Calculated properties

We ran GGA-PBEsol on fluorite-type Sn2Pt and found that its lattice constant a is 6.457 Å, its density is 10.67 g/cm³ and its mean distance to the nearest neighbour is 2.796 Å. Experimentally, it has a = 6.42 Å (cF12). We ran LDA on rhombohedral LuBSe3 (No. 167) (remark: doubtful) and found that its mean electron mass is 0.51 m_e. We ran r2SCAN+rVV10 on monoclinic Ag2Te4IBr (No. 5) and found that its volume is 33.6 Å³/atom. When trigonal Sr2H3I (No. 164) (-1% strain applied along the [1-100] axis) is calculated with r²SCAN, the calculated band gap is 2.61 eV.